First-principles data

1. Eu2AmMoO6 [P-1]: r2SCAN+U D(E_F) 0.75 per eV per atom, unrenormalized Sommerfeld coefficient γ_0 17.7 mJ/(mol K²), mass per unit volume 8.62 g/cc, formation energy with SOC -2.959 eV per atom, electronic density of states N(E_F) with SO coupling 0.85 per eV per atom
2. CeSm₄N₅ (cerium samarium nitride) [I4/m, tetragonal]: r²SCAN D(E_F) 0.29 per eV per atom, unrenormalized Sommerfeld coefficient γ_0 6.8 mJ/(mol K²), mass per unit volume 8.41 g/cc
3. amorphous Ni69Si19Mg12: r²SCAN (remark: a learned potential made the glass) total DOS at the Fermi level 0.66 per eV per atom, bare electronic specific heat coefficient 1.8 ×10⁻⁴ k_B/K per atom
4. amorphous Zr67W28Ir5: r²SCAN (remark: a learned potential made the glass; some cells are partly ordered) total DOS at the Fermi level 0.95 per eV per atom, bare electronic specific heat coefficient 2.6 ×10⁻⁴ k_B/K per atom